Simulation summary

Ba2InO3F in P4/nmm, #129
functional: HSE06 hybrid DFT
unit-cell volume: 242.9 Å³
number of formula units Z: 2

BiV3O6 in P21/c, #14
functional: r²SCAN+U+rVV10
unit cell volume (80 atoms): 902.4 Å³

rhombohedral CsGeI3
functional: PET-OMAD-S (machine-learned potential)
unit cell volume (hexagonal axes, Z = 3): 610.0 Å³

Mn3Cu2Mg3 in Immm, #71
functional: GGA-PBEsol
unit-cell volume (16 atoms): 240.3 Å³

YCI in C2/m, #12
functional: optB88-vdW
volume of the conventional unit cell: 296.5 Å³
number of atoms in the cell: 12

BaCaMg2Au4Sn2 in C222, #21
functional: SG4
unit cell volume: 473.3 Å³
number of formula units Z: 2

Na4LiBr5 in I4/mmm
functional: r2SCAN meta-GGA
volume of the conventional unit cell: 505.6 Å³
number of formula units Z: 2

Cs2SeS2 in Cmc21
functional: MACE-MPA-0 (machine-learned potential)
cell volume V (20 atoms): 747.4 Å³

AuNbF6 in Fm-3m, #225
functional: DFT-LDA
unit-cell volume: 636.1 Å³
number of formula units Z: 4

AgCuSn in P-6m2, #187
functional: SevenNet-0 (machine-learned potential)
cell volume V: 55.83 Å³
number of formula units Z: 1
volume per atom: 18.61 Å³

MgCdTe2 in P3m1, #156
functional: GGA-PBE
cell volume V: 141.5 Å³
number of atoms in the cell: 4

Zr4CoGa in P4/mcc, #124
functional: PET-OMat-S (machine-learned potential)
cell volume (Z = 2): 233.5 Å³
volume per atom: 19.46 Å³